Computed values

compound  symmetry  functional  result
Gd(HSO₄)₃  P6₃  r2SCAN  m(Gd) 6.90 μ_B
NiCu  Pmmn  r2SCAN  m(Ni) 0.52 μ_B